DFT results

With r²SCAN, we obtain for NbPd₂Au₂ [C2/m, No. 12] an absorption of a small sphere in water (400 to 700 nm) of 8.6 μm²/μm³ and an absorption of a small sphere in water (700 to 1350 nm) of 3.2 μm²/μm³.